Calculated properties

According to rev-vdW-DF2, distorted-rutile niobium dioxide (I4<sub>1</sub>/a) has a unit-cell volume (96 atoms) of 1133 Å³ and a volume per atom of 11.80 Å³.
At the DFT (r2SCAN) level, Sc<sub>5</sub>BiSe<sub>4</sub> (Immm) shows a unit-cell volume of 434.4 Å³ and a number of atoms in the cell of 20.
At the PBE+U level, SnNi<sub>3</sub>TeO<sub>8</sub> (Fdd2) shows a unit-cell volume of 1255 Å³ and a number of atoms in the cell of 104.
At the rev-vdW-DF2 level, Ga<sub>8</sub>Se<sub>7</sub>S (Pm) shows a unit-cell volume of 392.2 Å³ and a number of formula units Z of 1.
According to r²SCAN+rVV10, LiPN2 (I-42d) has a unit-cell volume (16 atoms) of 147.7 Å³.
According to DFT (PBEsol), ZnPtGe (Pnma) has a unit-cell volume of 205.8 Å³ and a number of formula units Z of 4.
At the r²SCAN+rVV10 level, 3R-calcium digermanide (R-3m) shows a unit-cell volume (hexagonal axes, Z = 3) of 212.2 Å³.
According to MACE-MPA-0 (machine-learned potential), Cu<sub>2</sub>Ni<sub>2</sub>IrCo (C2/m) has a unit-cell volume (Z = 2) of 143.6 Å³ and a volume per atom of 11.97 Å³.
At the DFT (r2SCAN) level, MnLuGe<sub>2</sub> (Cmmm) shows a unit-cell volume (48 atoms) of 857.3 Å³ and a volume per atom of 17.86 Å³.
According to DFT (PBEsol), Ti<sub>2</sub>SiGe (P2/m) has a unit-cell volume of 59.31 Å³, a number of formula units Z of 1 and a volume per atom of 14.83 Å³.
At the hybrid DFT (HSE06) level, MgNb2O6 (C2/c) shows a unit-cell volume (36 atoms) of 458.3 Å³ and a volume per atom of 12.73 Å³.
At the DFT (r2SCAN) level, Ba<sub>2</sub>Sb<sub>2</sub>O<sub>7</sub> (P-1) shows a unit-cell volume (Z = 4) of 758.6 Å³ and a volume per atom of 17.24 Å³.
At the DFT (PBEsol) level, bixbyite lanthanum oxide shows a unit-cell volume (Z = 16) of 1434 Å³.
At the PBEsol+D3(BJ) level, Al<sub>3</sub>GaN<sub>4</sub> (P-43m) shows a unit-cell volume of 85.59 Å³, a number of formula units Z of 1 and a volume per atom of 10.70 Å³.
At the HSE06+D3 level, Bi<sub>2</sub>OS<sub>2</sub> (P4/nmm) shows a unit-cell volume (Z = 2) of 208.3 Å³.
At the hybrid DFT (HSE06) level, HgKTlTe (F-43m) shows a unit-cell volume (16 atoms) of 555.5 Å³.
According to r²SCAN+rVV10, Ge<sub>5</sub>C<sub>2</sub>F<sub>2</sub> (P-1) has a unit-cell volume (Z = 8) of 1304 Å³.
At the DFT (r2SCAN) level, Ta<sub>2</sub>LaO<sub>6</sub> (C2/c) shows a unit-cell volume of 491.8 Å³, a number of formula units Z of 4 and a volume per atom of 13.66 Å³.
At the r²SCAN+D3(BJ)-ATM+SOC level, Ga<sub>3</sub>In<sub>2</sub>Sb<sub>3</sub>As<sub>2</sub> (R3m) shows a unit-cell volume (hexagonal axes) of 852.6 Å³ and a number of formula units Z of 3.
At the r²SCAN+rVV10 level, Sn<sub>2</sub>SrO<sub>3</sub> (Pcca) shows a unit-cell volume (24 atoms) of 538.8 Å³.
According to rigid-ion Morse (force field), TiMg<sub>2</sub>GeO<sub>6</sub> (R3) has a unit-cell volume (hexagonal axes, Z = 3) of 307.3 Å³.
At the HISS level, CoIr<sub>2</sub>Ba (R3m) (remark: doubtful) shows a unit-cell volume (hexagonal axes) of 278.8 Å³ and a number of atoms in the cell of 12.
According to r²SCAN+rVV10, LiAsO3 (Pnna) has a unit-cell volume of 177.6 Å³ and a number of atoms in the cell of 20.
At the AM05 level, SnGe3Se4 (C2/m) shows a unit-cell volume of 364.5 Å³ and a number of formula units Z of 2.
According to hybrid DFT (HSE06), AgBaSeF (P4/nmm) has a unit-cell volume (Z = 2) of 181.2 Å³.
At the r²SCAN+rVV10 level, Zn<sub>2</sub>Sr<sub>3</sub>As<sub>2</sub>Se<sub>2</sub> (R-3m) shows a unit-cell volume (hexagonal axes) of 692.3 Å³ and a number of atoms in the cell of 27.
According to DFT (r2SCAN), BiPrTe (P4/nmm) has a unit-cell volume of 193.4 Å³ and a number of formula units Z of 2.
At the hybrid DFT (HSE06) level, BaSr2ZrAl2O9 (P-3m1) shows a unit-cell volume of 183.5 Å³ and a number of atoms in the cell of 15.
At the DFT (r2SCAN) level, MoHfK<sub>2</sub>O<sub>6</sub> (P4/mmm) shows a unit-cell volume (10 atoms) of 130.2 Å³ and a volume per atom of 13.02 Å³.
According to DFT (r2SCAN), NiMo<sub>4</sub>B<sub>3</sub> (I4/mcm) has a unit-cell volume of 352.0 Å³ and a number of formula units Z of 4.
According to DFT (r2SCAN), HgCu<sub>2</sub>GeSe<sub>2</sub>Te<sub>2</sub> (Fmm2) has a unit-cell volume of 829.6 Å³ and a number of atoms in the cell of 32.
At the r²SCAN+rVV10 level, Mg2Ti7O2N7 (I4/mmm) shows a unit-cell volume (36 atoms) of 339.1 Å³.